First-principles data

Formula, Space group, Theory, Result
rhombohedral GeSb2Se4, No. 166, LDA, "unit cell volume (hexagonal axes, 21 atoms) 487.6 Å³"
orthorhombic TiVO4, No. 30, MACE-MPA-0 (machine-learned potential), volume of the conventional unit cell (12 atoms) 125.6 Å³